DFT results

crystal  symmetry  functional  result
Pb2 Si3  C2/m  PET-OMat-S (machine-learned potential)  lowest ω_opt(Γ) (< 0 if imaginary) 33.63 1/cm
LaNb3O9  C2/m  DFT (r2SCAN)  Vzz at the La nucleus -3.35 ×10²¹ V/m²; asymmetry parameter of the electric field gradient at La 0.57; magnitude of e²qQ/h at the La site 16.7 MHz; max. NQR freq. (La) 3.46 MHz